Computed values

Al₆Co₃PtRu₂ (P4/mmm) was studied in HSE (remark: doubtful), where its unit cell volume equals 154.5 Å³ and its number of formula units Z equals 1.
AlAsIn₂Sb₂ (P3m1) was studied in r²SCAN, where its unit cell volume equals 185.6 Å³ and its number of formula units Z equals 1.
AlAsGa₄P₄ (I-4m2) was studied in HISS+SOC, where its unit cell volume equals 410.6 Å³ and its number of formula units Z equals 2.
Al₃Bi₂In₄P₅ (R3m) was studied in PET-MAD-S 1.6 (machine-learned potential), where its unit cell volume (hexagonal axes, Z = 3) equals 903.3 Å³.
Au₂NiSn (Fm-3m) was studied in rSCAN, where its unit cell volume (Z = 4) equals 269.6 Å³.
Within r²SCAN, Y5Ru4Ag (P4/mmm) is found to have a unit cell volume (10 atoms) of 204.1 Å³.
GeO₈Si₂Sn (Cmmm) was studied in PBE+D3, where its unit cell volume equals 230.7 Å³ and its number of formula units Z equals 2.
MgO₆Sc₂Sn (P-3m1) was studied in r²SCAN+D3(BJ), where its unit cell volume (Z = 1) equals 122.2 Å³.
Ba₂NbO₆Sc (P4/mmm) was studied in PET-OMat-S (machine-learned potential), where its unit cell volume (10 atoms) equals 145.2 Å³.
Within r²SCAN, Hg₄Mn (C2/m) is found to have a unit cell volume (10 atoms) of 227.0 Å³.
YScO₃ (yttrium scandate) (R-3) was studied in r²SCAN+D3(BJ)-ATM, where its unit cell volume (hexagonal axes, 30 atoms) equals 388.6 Å³.
Within GGA-PBEsol, AuAg (P21/m) is found to have a unit cell volume (Z = 2) of 67.27 Å³.
hcp lutetium was studied in MACE-MPA-0 (machine-learned potential), where its unit cell volume equals 58.11 Å³, its number of atoms in the cell equals 2 and its volume per atom equals 29.05 Å³.
CuLa₃S₇Sn (P6₃) was studied in r²SCANh, where its unit cell volume equals 566.2 Å³ and its number of atoms in the cell equals 24.
Within GGA-PBEsol, RhAuCd4 (I422) is found to have a unit cell volume of 236.2 Å³ and a number of atoms in the cell of 12.
Within r²SCAN, CeO₈PbTh₂ (P4/mmm) is found to have a unit cell volume (Z = 1) of 167.6 Å³.
Ta2GaN (P63/mmc) was studied in r²SCAN, where its unit cell volume (Z = 2) equals 108.8 Å³ and its volume per atom equals 13.60 Å³.
hcp magnesium was studied in r²SCAN, where its unit cell volume (2 atoms) equals 45.10 Å³.
Al₆Co₂CuNi (P3m1) was studied in r²SCAN, where its unit cell volume equals 136.5 Å³, its number of formula units Z equals 1 and its volume per atom equals 13.65 Å³.
Within HSE, Na₃NbSe₄ (I-43m) is found to have a unit cell volume (Z = 2) of 418.6 Å³ and a volume per atom of 26.16 Å³.
InMn₃Pd₄ (I4/mmm) was studied in PET-OMat-S (machine-learned potential) (remark: not the ground state), where its unit cell volume equals 252.4 Å³, its number of formula units Z equals 2 and its volume per atom equals 15.78 Å³.
Within r²SCAN+rVV10, Mg₂RaSe₃ (Immm) is found to have a unit cell volume of 323.0 Å³ and a number of atoms in the cell of 12.
Cs₂I₆LiPu (C2/m) was studied in r²SCAN+rVV10, where its unit cell volume (20 atoms) equals 853.0 Å³.
GaIn₃P₂Sb₂ (C2/m) was studied in r²SCAN+SOC, where its unit cell volume equals 373.9 Å³, its number of atoms in the cell equals 16 and its volume per atom equals 23.37 Å³.
ordered CuBr₀.₅Cl₁.₅ (Pm) was studied in r²SCAN+D3(BJ), where its unit cell volume equals 133.3 Å³, its number of atoms in the cell equals 6 and its volume per atom equals 22.21 Å³.
Ni₁₁Zr₉ (I4/m) was studied in r²SCAN, where its unit cell volume equals 634.8 Å³ and its number of formula units Z equals 2.
Within non-SCC DFTB (tight binding), ideal β-cristobalite silica is found to have a unit cell volume (Z = 8) of 389.2 Å³.
Within r²SCAN, TcAu2Tl5 (P21/m) is found to have a unit cell volume (80 atoms) of 2046 Å³.
Within PET-OMat-S (machine-learned potential), S₅TaV (I4mm) is found to have a unit cell volume of 450.1 Å³ and a number of atoms in the cell of 14.
Within r²SCAN, Cs₂FeH₆Li (P-3m1) is found to have a unit cell volume of 159.5 Å³ and a number of formula units Z of 1.
Within HSE, AlGaIn₂N₄ (Imm2) is found to have a unit cell volume of 211.9 Å³, a number of formula units Z of 2 and a volume per atom of 13.24 Å³.
C₃NbTaTi (P3m1) was studied in optB88-vdW, where its unit cell volume (Z = 1) equals 65.25 Å³.